{"compound": "orthorhombic NiPO₄ (nickel(III) phosphate)", "space_group": "Cmcm", "method": "hybrid DFT (HSE06)", "calculated spin-resolved band gap (one channel) [eV]": 7.21}
{"compound": "trigonal MnZn₂Ac₃O₉", "space_group": "P3̄m1", "method": "hybrid DFT (HSE06)", "calculated spin-resolved band gap (one channel) [eV]": 3.23}
{"compound": "Sr2CuPtO6", "space_group": "R-3", "method": "hybrid DFT (HSE06)", "calculated spin-resolved band gap (one channel) [eV]": 3.43}
{"compound": "cubic Ni₂CsF₆", "space_group": "Fd3̄m", "method": "hybrid DFT (HSE06)", "calculated spin-resolved band gap (one channel) [eV]": 5.50}
{"compound": "rhombohedral MgInB₂O₆", "space_group": "R3̄", "method": "hybrid DFT (HSE06)", "calculated spin-resolved band gap (one channel) [eV]": 6.45}
{"compound": "monoclinic Ag₂TlF₆", "space_group": "P2₁/c", "method": "hybrid DFT (HSE06)", "calculated spin-resolved band gap (one channel) [eV]": 3.01}